Calculated properties

* Pb8Te (lead telluride) in I4/mmm: r²SCAN energy above hull 105 meV/atom, cohesive energy 2.76 eV/atom, states at Fermi level 0.53 per eV per atom, unenhanced Sommerfeld coefficient 11.16 mJ/(mol K²), density 10.56 g/cm³, formation energy with spin-orbit coupling -0.005 eV/atom
* intermetallic Au2ZnIn2 in Pmmn: r²SCAN energy above hull 55 meV/atom, cohesive energy 2.85 eV/atom, states at Fermi level 0.27 per eV per atom, unenhanced Sommerfeld coefficient 3.25 mJ/(mol K²), density 11.2 g/cm³, formation energy with spin-orbit coupling -0.237 eV/atom
* Ni10GaB3 (nickel gallium boride) in Fm-3m: r²SCAN energy above hull 30 meV/atom, cohesive energy 5.12 eV/atom, states at Fermi level 0.52 per eV per atom, unenhanced Sommerfeld coefficient 17.4 mJ/(mol K²), density 8.30 g/cm³
* Y4As3 in R-3m: r²SCAN+rVV10 energy above hull 55 meV/atom, cohesive energy 5.31 eV/atom, states at Fermi level 0.38 per eV per atom, unenhanced Sommerfeld coefficient 6.23 mJ/(mol K²), density 5.19 g/cm³
* PtCrTiO6 (platinum chromium titanium oxide) in P42nm: r²SCAN energy above hull 25 meV/atom, cohesive energy 5.46 eV/atom, states at Fermi level 0.03 per eV per atom, unenhanced Sommerfeld coefficient 0.63 mJ/(mol K²), density 7.03 g/cm³, formation energy with spin-orbit coupling -2.034 eV/atom
* Tl2PbNp3O12 (thallium lead neptunium oxide) in R-3m: r²SCAN energy above hull 88 meV/atom, cohesive energy 5.28 eV/atom, states at Fermi level 0.60 per eV per atom, unenhanced Sommerfeld coefficient 25.4 mJ/(mol K²), density 8.20 g/cm³, formation energy with spin-orbit coupling -2.287 eV/atom
* Zr6AuSb2 (zirconium gold antimonide) in P-62m: r²SCAN energy above hull 0.0 meV/atom, cohesive energy 5.41 eV/atom, states at Fermi level 0.61 per eV per atom, unenhanced Sommerfeld coefficient 12.96 mJ/(mol K²), density 8.17 g/cm³, formation energy with spin-orbit coupling -0.690 eV/atom
* ordered Hf0.2Zr0.6Ti0.2 in Cmcm: r²SCAN energy above hull 76 meV/atom, cohesive energy 5.57 eV/atom, states at Fermi level 1.05 per eV per atom, unenhanced Sommerfeld coefficient 2.47 mJ/(mol K²), density 7.59 g/cm³, formation energy with spin-orbit coupling 0.055 eV/atom
* intermetallic Th5Pb4 in P63/mcm: r²SCAN energy above hull 0.0 meV/atom, cohesive energy 5.06 eV/atom, states at Fermi level 0.64 per eV per atom, unenhanced Sommerfeld coefficient 13.50 mJ/(mol K²), density 11.88 g/cm³, formation energy with spin-orbit coupling -0.541 eV/atom
* KReCl6 (potassium rhenium chloride) in F-43m: r²SCAN+rVV10 energy above hull 27 meV/atom, cohesive energy 3.34 eV/atom, states at Fermi level 0.60 per eV per atom, unenhanced Sommerfeld coefficient 11.28 mJ/(mol K²), density 3.30 g/cm³, formation energy with spin-orbit coupling -1.243 eV/atom
* intermetallic CaAgGa3 in Cmcm: r²SCAN energy above hull 26 meV/atom, cohesive energy 3.07 eV/atom, states at Fermi level 0.32 per eV per atom, unenhanced Sommerfeld coefficient 3.75 mJ/(mol K²), density 5.92 g/cm³
* La4SnTe3 (lanthanum tin telluride) in I4/mmm: r²SCAN+rVV10 energy above hull 0.0 meV/atom, cohesive energy 5.16 eV/atom, states at Fermi level 0.45 per eV per atom, unenhanced Sommerfeld coefficient 8.40 mJ/(mol K²), density 6.41 g/cm³, formation energy with spin-orbit coupling -1.670 eV/atom
* intermetallic CsPd2Hg in R-3m: r²SCAN energy above hull 0.0 meV/atom, cohesive energy 2.55 eV/atom, states at Fermi level 0.28 per eV per atom, unenhanced Sommerfeld coefficient 2.68 mJ/(mol K²), density 7.58 g/cm³, formation energy with spin-orbit coupling -0.232 eV/atom
* ordered Zr0.5Ti0.5Rh2Zn in P4/mmm: r²SCAN energy above hull 7 meV/atom, cohesive energy 5.23 eV/atom, states at Fermi level 0.16 per eV per atom, unenhanced Sommerfeld coefficient 1.48 mJ/(mol K²), density 9.71 g/cm³
* intermetallic CaHg2 in P6/mmm: r²SCAN energy above hull 0.0 meV/atom, cohesive energy 1.53 eV/atom, states at Fermi level 0.42 per eV per atom, unenhanced Sommerfeld coefficient 2.97 mJ/(mol K²), density 9.69 g/cm³, formation energy with spin-orbit coupling -0.598 eV/atom; vs observed: CaHg2 (phase not stated): formation enthalpy = -169 kJ/mol (298 K, Knudsen effusion mass spectrometry)
* ZrCuSi (zirconium copper silicide) in Pnma: r²SCAN energy above hull 0.0 meV/atom, cohesive energy 5.46 eV/atom, states at Fermi level 0.39 per eV per atom, unenhanced Sommerfeld coefficient 2.76 mJ/(mol K²), density 6.56 g/cm³